Computed values

1. BaH2 [P42/mnm]: PBE unit cell volume (6 atoms) 151.5 Å³
2. tetragonal Ta₂RuNi [P4/mmm]: LDA unit cell volume 57.53 Å³, number of formula units Z 1, volume per atom 14.38 Å³
3. trigonal MgZn₂S₂Se [P3m1]: PBE unit cell volume (Z = 1) 133.6 Å³
4. NiAs-type PtSn [P63/mmc]: r2SCAN+SOC unit cell volume 80.95 Å³, number of atoms in the cell 4
5. In5Ga2As3P4 [R3m]: r2SCAN unit cell volume (hexagonal axes, Z = 3) 1063 Å³
6. monoclinic InGa₂BSb₃P [Cm]: PBEsol unit cell volume (16 atoms) 398.1 Å³
7. Sc2Te [Pnma]: r2SCAN unit cell volume 853.6 Å³, number of formula units Z 12, volume per atom 23.71 Å³
8. monoclinic CsHgAlSe₃ [C2/c]: r2SCAN unit cell volume 1609 Å³, number of formula units Z 8
9. trigonal BaIrSiO₆ [P312]: r2SCAN+rVV10 unit cell volume (9 atoms) 123.2 Å³
10. orthorhombic Cu₂GeTe₃ (copper germanium telluride) [Imm2]: HSE06 unit cell volume (Z = 2) 324.9 Å³, volume per atom 27.07 Å³
11. hexagonal BaAuAs [P6̄m2]: optB88-vdW unit cell volume (3 atoms) 84.75 Å³, volume per atom 28.25 Å³
12. NaTl-type LiZn [Fd-3m]: PBE unit cell volume 234.4 Å³, number of formula units Z 8
13. tetragonal SrMgBe₄N₄ [P4/mcc]: HSE06 unit cell volume 247.0 Å³, number of atoms in the cell 20
14. CaBi3 [Fm-3m]: r2SCAN unit cell volume (16 atoms) 505.6 Å³
15. rhombohedral CaIn₂As₂ [R3̄m]: r2SCAN+rVV10 unit cell volume (hexagonal axes) 397.5 Å³, number of atoms in the cell 15
16. cubic LaNiSi [P2₁3]: r2SCAN unit cell volume 241.4 Å³, number of formula units Z 4
17. C49 hafnium disilicide: LDA unit cell volume 187.7 Å³, number of atoms in the cell 12, volume per atom 15.64 Å³
18. monoclinic Al₄InGaSe₆ [Cm]: PET-OMAD-S+D3(BJ) (machine-learned potential) unit cell volume (24 atoms) 571.7 Å³
19. orthorhombic Zn₃SSeTe [Imm2]: r2SCAN+D3(BJ) unit cell volume (Z = 2) 276.8 Å³, volume per atom 23.06 Å³
20. Sn4Se3S [C2]: SCAN+rVV10 unit cell volume (16 atoms) 438.2 Å³, volume per atom 27.38 Å³
21. rhombohedral Sn₄P₇N [R3]: PBEsol unit cell volume (hexagonal axes) 705.6 Å³, number of formula units Z 3, volume per atom 19.60 Å³
22. cubic As₂Pb₂O₇ [Fd3̄m]: MACE-MPA-0 (machine-learned potential) unit cell volume (Z = 8) 1150 Å³
23. Sc3Mg4Al [P4mm]: r2SCAN unit cell volume 176.1 Å³, number of atoms in the cell 8
24. monoclinic HfZrTiS₆ [Cm]: HSE06+D3 unit cell volume (18 atoms) 392.6 Å³